Computed values

- CuGaPCl (I212121): PBE cell volume (Z = 4) 351.1 Å³
- Lu2PtS4 (Cmmm): r2SCAN unit cell volume 294.1 Å³, number of formula units Z 2
- HgAl3 (P-6m2, hexagonal): r2SCAN cell volume V (4 atoms) 71.60 Å³
- GaAl2C (P-3m1, trigonal): r2SCAN conventional cell volume 123.0 Å³, number of atoms in the cell 8
- SrAc2Sc2O7 (I4/mmm): r2SCAN unit cell volume (Z = 2) 355.2 Å³
- CdGaBiTe (Cm, monoclinic): SevenNet-l3i5 (machine-learned potential) unit cell volume (8 atoms) 279.9 Å³, volume per atom 34.99 Å³
- Ge5Si (P2_1, monoclinic): PBEsol unit cell volume (Z = 2) 238.5 Å³
- Mn2GaAlIn2 (P4mm, tetragonal): PBEsol (remark: not the ground state) unit cell volume 100.3 Å³, number of atoms in the cell 6
- YNbO4 (yttrium orthoniobate) (I-4m2, tetragonal): MACE-MPA-0 (machine-learned potential) unit cell volume 184.2 Å³, number of atoms in the cell 12
- LuPt2Si2 (I4/mmm, tetragonal): r2SCAN volume of the unit cell (10 atoms) 167.2 Å³
- In2TeSe (Ima2): PET-MAD-S 1.6 (machine-learned potential) conventional cell volume 494.9 Å³, number of formula units Z 4, volume per atom 30.93 Å³
- CsRb5Au2Ge8 (Pmm2, orthorhombic): LDA cell volume V 494.9 Å³, number of formula units Z 1
- LiSrCuO2 (C2/c, monoclinic): r2SCAN volume of the conventional unit cell (Z = 4) 269.6 Å³
- Cs2CrI4 (Cmce, orthorhombic): r2SCAN+rVV10 volume of the conventional unit cell (28 atoms) 1228 Å³, volume per atom 43.86 Å³
- Gd3ZrO (P-4m2): HSE06 unit cell volume 120.1 Å³, number of formula units Z 1
- ordered Zr0.25Ti0.75Si (Pmm2, orthorhombic): SevenNet-l3i5 (machine-learned potential) (remark: doubtful: it relaxed to a cell whose proportions differ from the given one's by over 8%) volume of the unit cell 127.8 Å³, number of atoms in the cell 8